tetragonal Sr2MgAg3Ga4 (space group P-4m2); r2SCAN; principal EFG component V_zz at the Sr site: 2.75 ×10²¹ V/m²; strontium electric field gradient (EFG) asymmetry parameter: 0.19; Sr quadrupolar coupling constant C_Q (absolute value): 20.3 MHz; max. NQR freq. (Sr): 3.37 MHz; principal EFG component V_zz at the Mg site: -0.49 ×10²¹ V/m²; magnesium electric field gradient (EFG) asymmetry parameter: 0.00
Ni8AlAs2 (space group Immm); r2SCAN; principal EFG component V_zz at the Al site: -0.43 ×10²¹ V/m²; aluminum electric field gradient (EFG) asymmetry parameter: 0.03; Al quadrupolar coupling constant C_Q (absolute value): 1.53 MHz; max. NQR freq. (Al): 0.458 MHz; principal EFG component V_zz at the As site: -2.41 ×10²¹ V/m²; arsenic electric field gradient (EFG) asymmetry parameter: 0.78